First-principles data

compound	symmetry	theory	remark	result
BiF3	Cmcm	HSE06+D3	-	cell volume V 219.0 Å³; number of formula units Z 4; volume per atom 13.69 Å³
CaGa4	I4/mmm	r2SCAN meta-GGA	-	cell volume V (Z = 2) 198.4 Å³; volume per atom 19.84 Å³
tetragonal FeCoPd intermetallic	I4mm, #107	MACE-MPA-0 (machine-learned potential)	doubtful: it relaxed to a cell whose proportions differ from the given one's by over 8%	cell volume V (6 atoms) 78.30 Å³
Mg3Hg2STe4	R3m	PET-OMat-S (machine-learned potential)	-	cell volume V (hexagonal axes) 992.2 Å³; number of atoms in the cell 30
orthorhombic Sr<sub>2</sub>SbNO<sub>3</sub>	Cmcm, #63	HSE06 hybrid DFT	-	cell volume V (28 atoms) 409.5 Å³; volume per atom 14.62 Å³
Cs2PdP2	Cmcm	DFT (PBE)	-	cell volume V 661.6 Å³; number of formula units Z 4
fluorite hafnium oxide	-	r2SCAN meta-GGA	-	cell volume V 127.5 Å³; number of formula units Z 4; volume per atom 10.63 Å³
cubic Ho<sub>3</sub>Sm<sub>5</sub>Fe<sub>2</sub>Au<sub>2</sub> intermetallic	F-43m, #216	DFT (PBE)	-	cell volume V (96 atoms) 2384 Å³
rhombohedral nickel cobalt palladium telluride (Ni<sub>2</sub>CoPdTe<sub>6</sub>)	R3, #146	r2SCAN meta-GGA	-	cell volume V (hexagonal axes, 30 atoms) 665.4 Å³
ZnV2O6	C2/m	HSE06 hybrid DFT	-	cell volume V 233.5 Å³; number of atoms in the cell 18
rhombohedral thallium copper fluoride (Tl<sub>4</sub>Cu<sub>3</sub>F<sub>12</sub>)	R-3, #148	r2SCAN meta-GGA	-	cell volume V (hexagonal axes, 57 atoms) 880.1 Å³
rhombohedral GeHf<sub>2</sub>N<sub>4</sub>	R3m, #160	rev-vdW-DF2	-	cell volume V (hexagonal axes, 42 atoms) 517.4 Å³
I12NaRhSc6	R-3, #148	r2SCAN+rVV10	-	cell volume V (hexagonal axes, Z = 3) 1984 Å³
monoclinic GeNb<sub>2</sub>O<sub>6</sub>	C2/c, #15	HSE06 hybrid DFT	-	cell volume V (Z = 4) 454.3 Å³
hcp zinc	-	MACE-MPA-0 (machine-learned potential)	-	cell volume V 30.37 Å³; number of atoms in the cell 2; volume per atom 15.18 Å³
tetragonal Co<sub>4</sub>Rh intermetallic	I4/m, #87	vdW-DF2	-	cell volume V (Z = 2) 125.7 Å³
rhombohedral CoPt<sub>3</sub> intermetallic	R-3m, #166	MEAM (force field)	-	cell volume V (hexagonal axes, Z = 3) 172.3 Å³; volume per atom 14.36 Å³
orthorhombic SnGeO<sub>4</sub>	Cmmm, #65	DFT (PBEsol)	-	cell volume V 129.3 Å³; number of formula units Z 2
tetragonal cadmium lanthanum scandium oxide (CdLaScO<sub>4</sub>)	I4mm, #107	CHGNet 0.3.0 (machine-learned potential)	-	cell volume V 204.7 Å³; number of atoms in the cell 14
monoclinic LiNaBF<sub>5</sub>	C2/c, #15	DFT (PBEsol)	-	cell volume V 374.8 Å³; number of formula units Z 4
orthorhombic C<sub>6</sub>H<sub>2</sub>F<sub>2</sub>N<sub>2</sub>O	P2<sub>1</sub>2<sub>1</sub>2<sub>1</sub>, #19	rVV10	-	cell volume V 582.5 Å³; number of formula units Z 4; volume per atom 11.20 Å³
monoclinic calcium dysprosium manganese boride (CaDy<sub>3</sub>Mn<sub>4</sub>B<sub>16</sub>)	Pm, #6	r2SCAN meta-GGA	-	cell volume V (24 atoms) 231.4 Å³
FeNiP	P-62m	SCAN+rVV10	-	cell volume V 97.83 Å³; number of atoms in the cell 9
trigonal iron cobalt germanide (Fe<sub>3</sub>Co<sub>4</sub>Ge<sub>2</sub>)	P-3m1, #164	r2SCAN meta-GGA	-	cell volume V 104.3 Å³; number of formula units Z 1
triclinic C<sub>8</sub>H<sub>7</sub>BF<sub>4</sub>O<sub>2</sub>Si	P-1, #2	r2SCAN+rVV10	-	cell volume V 503.7 Å³; number of formula units Z 2
tetragonal platinum nickel germanide (Pt<sub>2</sub>NiGe)	P4/mmm, #123	r2SCAN meta-GGA	-	cell volume V 55.44 Å³; number of atoms in the cell 4
BeNaPO4	#161	r2SCAN+rVV10	-	cell volume V (hexagonal axes, 126 atoms) 1818 Å³
tetragonal AlAgGeSe<sub>4</sub>	I-4, #82	mBEEF	-	cell volume V (Z = 2) 366.2 Å³; volume per atom 26.15 Å³
SrCu2O4	Fmmm	HSE06+D3	-	cell volume V 376.9 Å³; number of formula units Z 4; volume per atom 13.46 Å³
orthorhombic Sr<sub>3</sub>Sn<sub>5</sub> intermetallic	Cmcm, #63	DFT (PBEsol)	-	cell volume V 969.4 Å³; number of formula units Z 4; volume per atom 30.29 Å³
tetragonal lanthanum ruthenium tin silicide (La<sub>2</sub>Ru<sub>2</sub>SnSi)	P4mm, #99	HSE12s+SOC	-	cell volume V 139.1 Å³; number of formula units Z 1
MgYCu	P-62m	HSEsol	-	cell volume V 189.7 Å³; number of formula units Z 3